We ran r²SCAN+rVV10 on Fe$_2$Se$_3$S [Pm, No. 6] and found that its conventional cell volume is 93.30 Å³, its number of formula units Z is 1 and its volume per atom is 15.55 Å³.
We ran PET-OMat-S (machine-learned potential) on InGa5P6 [Pmm2] and found that its conventional cell volume is 260.7 Å³ and its number of atoms in the cell is 12.
When MnPd$_2$Pt$_9$ [P4/mmm, No. 123] is calculated with r²SCAN, the conventional cell volume (12 atoms) is 181.2 Å³.
We ran revPBE on Sn2SSe [R-3m] and found that its conventional cell volume (hexagonal axes) is 323.7 Å³, its number of formula units Z is 3 and its volume per atom is 26.98 Å³.
When bismuth antimonate [I4$_1$/amd, No. 141] is calculated with MS0, the conventional cell volume (24 atoms) is 382.9 Å³ and the volume per atom is 15.96 Å³.
We ran r²SCAN on Fr$_8$Pd$_4$SbAs$_3$ [Imm2, No. 44] and found that its conventional cell volume (32 atoms) is 1276 Å³.
When nickel monosilicide [I4$_1$/amd, No. 141] is calculated with HSE, the conventional cell volume is 88.04 Å³ and the number of formula units Z is 4.
When MoCr7 [I4/mmm] is calculated with GGA-PBEsol, the conventional cell volume is 187.5 Å³ and the number of atoms in the cell is 16.
We ran GGA-PBEsol on BeCdSeTe [Pmm2] and found that its conventional cell volume is 98.93 Å³ and its number of formula units Z is 1.
We ran r²SCAN+rVV10 on BiIn$_3$Te$_6$ [Pm, No. 6] and found that its conventional cell volume is 353.3 Å³ and its number of formula units Z is 1.
When GaGe [Cmc2$_1$, No. 36] is calculated with PET-OMAD-S (machine-learned potential), the conventional cell volume (Z = 4) is 168.8 Å³.
When C$_6$H$_4$Br$_2$O$_2$Se [Pc, No. 7] is calculated with rVV10, the conventional cell volume (30 atoms) is 407.8 Å³.
We ran MS-PBEl on tetragonal TaNbCu₃In₃ [P4mm] and found that its conventional cell volume is 136.1 Å³ and its number of formula units Z is 1.
When La$_2$PdZnAs$_2$O$_2$ [P-4m2, No. 115] is calculated with HSE, the conventional cell volume is 150.4 Å³ and the number of atoms in the cell is 8.
We ran r²SCAN on Mg$_2$NiSn$_2$ [C2/m, No. 12] and found that its conventional cell volume (20 atoms) is 414.4 Å³ and its volume per atom is 20.72 Å³.
We ran GGA-PBEsol on Sb$_3$Al$_5$PAs$_7$ [R3m, No. 160] and found that its conventional cell volume (hexagonal axes, Z = 3) is 1232 Å³ and its volume per atom is 25.66 Å³.
When Al$_5$RhPt$_2$ [P3m1, No. 156] is calculated with MACE-MPA-0 (machine-learned potential), the conventional cell volume is 122.5 Å³ and the number of formula units Z is 1.
We ran r²SCAN+rVV10 on LaInGa$_2$O$_6$ [Ibca, No. 73] and found that its conventional cell volume (160 atoms) is 2010 Å³.
We ran LAK on Zr$_3$TiO$_8$ [P-43m, No. 215] and found that its conventional cell volume is 134.7 Å³ and its number of formula units Z is 1.
When Rb$_2$PdPb$_6$ [P-62m, No. 189] is calculated with r²SCAN+rVV10, the conventional cell volume (Z = 1) is 322.4 Å³.
We ran DFT-LDA on Mg2YPO6 [R3] and found that its conventional cell volume (hexagonal axes, Z = 3) is 299.5 Å³.
When Th$_2$CoIrSi$_2$ [Cm, No. 8] is calculated with r²SCAN, the conventional cell volume is 483.1 Å³ and the number of formula units Z is 4.
When In3BP4 [P-4m2] is calculated with r²SCAN, the conventional cell volume (Z = 1) is 174.2 Å³ and the volume per atom is 21.77 Å³.
We ran GGA-PBEsol on AuCdSn$_2$ [P-3m1, No. 164] and found that its conventional cell volume is 98.02 Å³ and its number of atoms in the cell is 4.